DFT results

## Cu2VTe3S [Cm]
r2SCAN+D3(BJ) results
mean interatomic distance between sulfur and its 3 nearest neighbouring atoms: 2.215 Å
mean interatomic distance between tellurium and its 3 nearest neighbouring atoms: 2.543 Å